{"formula": "tetragonal Pd2CaAsP", "sg": "I4mm", "xc": "r2SCAN meta-GGA", "shear modulus [GPa]": 40.1, "Young's modulus [GPa]": 107, "Poisson ratio": 0.33, "density [g/cm³]": 6.70, "hydrostatic bulk modulus [GPa]": 107, "universal anisotropy index": 0.35}
{"formula": "PaSnBr6", "sg": "C2/m", "xc": "r2SCAN+rVV10", "electrons per atom (filled shells, Br 4p)": 5.2, "band centre from the valence band top (filled shells, Br 4p) [eV]": -3.41}
{"formula": "Cs2Na2IrO4", "sg": "C2/m", "xc": "r2SCAN and HSE06", "static dielectric constant": 9.7}
{"formula": "orthorhombic In2Ti3Hf3", "sg": "Pmmm", "xc": "r2SCAN meta-GGA", "states at the Fermi level [per eV per atom]": 0.70}
{"formula": "Ir3Ge7(100) (Im-3m) on an Au(100) (Fm-3m) substrate", "xc": "r2SCAN+rVV10", "work of separation [J/m²]": 2.20, "shortest distance across [Å]": 2.60, "contact potential [eV]": -0.44}
{"formula": "hexagonal Co4FeTh", "sg": "P-6m2", "case": "(21-30) surface plane", "xc": "r2SCAN meta-GGA", "surface energy [J/m²]": 1.91}
{"formula": "BaGeP2", "sg": "I-42d", "xc": "r2SCAN+rVV10", "remark": "without LO-TO splitting", "highest zone-center phonon frequency [cm⁻¹]": 377}
{"formula": "monoclinic Zn2Au8Pd", "sg": "C2/m", "xc": "r2SCAN meta-GGA", "states at the Fermi level [per eV per atom]": 0.30}